Simulation summary

PBE+D3 predicts that bcc K has a cell volume V of 137.5 Å³ and a number of atoms in the cell of 2. r2SCAN meta-GGA predicts that VRu2MoN4 [P3m1] has a conventional cell volume of 78.19 Å³ and a number of atoms in the cell of 8. r2SCAN+rVV10 gives CdZnSe2 [I-42d] a conventional cell volume of 403.4 Å³ and a number of formula units Z of 4. rMS-RPBEl gives Mg2Cd2S3Se [P4/mmm] a cell volume of 162.3 Å³ and a number of atoms in the cell of 8. r2SCAN meta-GGA gives Co4Be17Al3 [P-43m] a conventional cell volume (Z = 1) of 205.2 Å³ and a volume per atom of 8.550 Å³. DFT (PBE) gives GeSi₂O₆ [C2, no. 5] a volume of the unit cell of 245.8 Å³, a number of formula units Z of 2 and a volume per atom of 13.66 Å³. r2SCAN meta-GGA gives CoMnMoN₃ [Cm, no. 8] a unit-cell volume (24 atoms) of 224.2 Å³. DFT-LDA predicts that AlSe [C2/m, no. 12] has a cell volume of 197.1 Å³, a number of atoms in the cell of 8 and a volume per atom of 24.64 Å³. DFT (PBEsol) predicts that α-Cu₂V₂O₇ (remark: not the ground state) has a volume of the unit cell (88 atoms) of 1127 Å³. r2SCAN+rVV10 predicts that Rb₂GdYTe₄ [P-3m1, no. 164] has a unit cell volume (8 atoms) of 296.8 Å³. optB88-vdW predicts that MoSnPt₂Se₈ [P2/m, no. 10] has a volume of the conventional unit cell of 280.1 Å³ and a number of atoms in the cell of 12. MACE-MPA-0 (machine-learned potential) gives La₄Zn₄SiGe₃ [C2, no. 5] a cell volume of 556.6 Å³ and a number of formula units Z of 2. r2SCAN meta-GGA gives RbHSeO₃ [P1, no. 1] a volume of the unit cell of 104.8 Å³, a number of atoms in the cell of 6 and a volume per atom of 17.47 Å³. vdW-DF-cx gives Ba₄ICl₇ [Pm, no. 6] a unit cell volume of 363.3 Å³ and a number of formula units Z of 1. PET-OMat-S (machine-learned potential) predicts that Sr₂CoPO₆ [Fm-3m, no. 225] has a unit-cell volume (Z = 4) of 446.8 Å³. DFT (PBEsol) predicts that hexagonal ZnTe [P6₃mc, no. 186] has a volume of the conventional unit cell of 111.8 Å³ and a number of atoms in the cell of 4.